* orthorhombic Zr2Zn2Sn in Cmmm: PET-MAD, harmonic, on a structure that the potential relaxed and DFT didn't ratio of the lowest phonon gap's upper edge to its lower (1 if there is no gap) by a learned potential 1, zero-point energy by a learned potential 27.0 meV per atom, vibrational entropy at 298 K by a learned potential 181.0 J/(mol K)
* L10 VIr: DFT-r2SCAN energy above hull 42 meV/atom, cohesive energy 6.46 eV/atom, states at Fermi level 0.78 per eV per atom, unenhanced Sommerfeld coefficient 3.70 mJ/(mol K²), density 14.71 g/cm³, formation energy with spin-orbit coupling -0.563 eV/atom
* rhombohedral HfTa2Co9 in R-3m: DFT-r2SCAN energy above hull 63 meV/atom, cohesive energy 5.49 eV/atom, states at Fermi level 1.15 per eV per atom, unenhanced Sommerfeld coefficient 32.6 mJ/(mol K²), density 11.67 g/cm³, formation energy with spin-orbit coupling -0.094 eV/atom
* hexagonal Ti2Si in P-62m: PBEsol+DMFT electronic heat capacity coefficient γ 3.963 mJ/(mol K²)
* orthorhombic La2FeO5 in Pnma: r2SCAN+U energy above hull 82 meV/atom, states at Fermi level 0.09 per eV per atom, unenhanced Sommerfeld coefficient 1.68 mJ/(mol K²), density 5.66 g/cm³
* orthorhombic RhNbO4 in Cmmm: DFT-r2SCAN energy above hull 51 meV/atom, cohesive energy 5.90 eV/atom, states at Fermi level 0.13 per eV per atom, unenhanced Sommerfeld coefficient 1.86 mJ/(mol K²), density 6.45 g/cm³
* tetragonal Ba2Pt4AgGa3 in P-4m2: DFT-r2SCAN energy above hull 64 meV/atom, cohesive energy 4.58 eV/atom, states at Fermi level 0.43 per eV per atom, unenhanced Sommerfeld coefficient 10.2 mJ/(mol K²), density 10.69 g/cm³, formation energy with spin-orbit coupling -0.723 eV/atom
* tetragonal Ba2Cu3AmO6 in P4/mmm: DFT-r2SCAN energy above hull 18 meV/atom, cohesive energy 4.94 eV/atom, states at Fermi level 0.16 per eV per atom, unenhanced Sommerfeld coefficient 4.6 mJ/(mol K²), density 7.45 g/cm³, formation energy with spin-orbit coupling -2.034 eV/atom
* MoAl3 in P4/mmm: PBEsol+DMFT electronic heat capacity coefficient γ 5.940 mJ/(mol K²)
* rhombohedral Mg2RhIrO6 in R3: DFT-r2SCAN energy above hull 90 meV/atom, cohesive energy 4.99 eV/atom, states at Fermi level 0.29 per eV per atom, unenhanced Sommerfeld coefficient 6.7 mJ/(mol K²), density 7.06 g/cm³, formation energy with spin-orbit coupling -1.705 eV/atom
* orthorhombic Hf7B4C4 in Immm: r2SCAN, harmonic vibrational entropy at 298 K by r2SCAN 290 J/(mol K), highest phonon at Γ without the LO shift by r2SCAN 724 cm⁻¹, most imaginary phonon (negative, or 0 if there is none) by r2SCAN 0 cm⁻¹, lowest optical phonon at Γ (negative if imaginary) by r2SCAN 63 cm⁻¹, mean phonon frequency by r2SCAN 376 cm⁻¹, zero-point energy by r2SCAN 70.0 meV per atom
* orthorhombic Li6Eu5Sn9 in Cmcm: DFT-r2SCAN energy above hull 0.0 meV/atom, cohesive energy 3.11 eV/atom, states at Fermi level 0.34 per eV per atom, unenhanced Sommerfeld coefficient 16.2 mJ/(mol K²), density 5.96 g/cm³, formation energy with spin-orbit coupling -0.628 eV/atom
* tetragonal Fe6AlSi in P4/mmm: DFT-r2SCAN energy above hull 22 meV/atom, cohesive energy 4.71 eV/atom, states at Fermi level 0.62 per eV per atom, unenhanced Sommerfeld coefficient 11.68 mJ/(mol K²), density 6.90 g/cm³
* Mg2PtIrO8 in Cmmm: DFT-r2SCAN energy above hull 93 meV/atom, cohesive energy 4.58 eV/atom, states at Fermi level 0.35 per eV per atom, unenhanced Sommerfeld coefficient 10.0 mJ/(mol K²), density 7.16 g/cm³, formation energy with spin-orbit coupling -1.355 eV/atom
* rhombohedral CaZr2Ni9 in R-3m: DFT-r2SCAN energy above hull 48 meV/atom, cohesive energy 4.90 eV/atom, states at Fermi level 0.86 per eV per atom, unenhanced Sommerfeld coefficient 24.5 mJ/(mol K²), density 7.75 g/cm³
* monoclinic Ba3Zn2As2P2 in C2/m: r2SCAN+rVV10 energy above hull 27 meV/atom, cohesive energy 3.62 eV/atom, states at Fermi level 0.09 per eV per atom, unenhanced Sommerfeld coefficient 1.98 mJ/(mol K²), density 5.23 g/cm³
* trigonal Mg7Zn4SnO12 in P3m1: a learned potential, harmonic, at constant volume, without any electrons' part, on a structure that the potential relaxed and DFT didn't harmonic heat capacity at 298 K by a learned potential 485 J/(mol K)
* KCu2VS4 in Ama2: DFT-r2SCAN isochoric heat capacity (50 K) 57.6 J/(mol K), isochoric heat capacity (100 K) 107.2 J/(mol K), isochoric heat capacity (200 K) 159.2 J/(mol K), isochoric heat capacity (298 K) 178.4 J/(mol K), isochoric heat capacity (600 K) 193.6 J/(mol K), isochoric heat capacity (1000 K) 197.6 J/(mol K)
* HfNiRuAl in F-43m: DFT-r2SCAN energy above hull 83 meV/atom, cohesive energy 5.91 eV/atom, states at Fermi level 0.57 per eV per atom, unenhanced Sommerfeld coefficient 5.36 mJ/(mol K²), density 10.4 g/cm³, formation energy with spin-orbit coupling -0.691 eV/atom
* orthorhombic Hf3Ru in Immm: PBEsol+DMFT electronic heat capacity coefficient γ 8.984 mJ/(mol K²)
* tetragonal NbV5Rh2 in P-4m2: DFT-r2SCAN energy above hull 35 meV/atom, cohesive energy 5.41 eV/atom, states at Fermi level 0.55 per eV per atom, unenhanced Sommerfeld coefficient 10.32 mJ/(mol K²), density 8.19 g/cm³
* L12 Co3Pt: PBEsol+DMFT electronic heat capacity coefficient γ 80.76 mJ/(mol K²)
* W52Ni37Al11 metallic glass: DFT-r2SCAN (remark: a learned potential made the glass; some cells are partly ordered) vibrational entropy at 300 K 4.01 k_B per atom, zero-point energy 33.0 meV/atom
* tetragonal TaRuAu in I4mm: DFT-r2SCAN energy above hull 68 meV/atom, cohesive energy 6.11 eV/atom, states at Fermi level 0.09 per eV per atom, unenhanced Sommerfeld coefficient 0.63 mJ/(mol K²), density 16.24 g/cm³, formation energy with spin-orbit coupling -0.240 eV/atom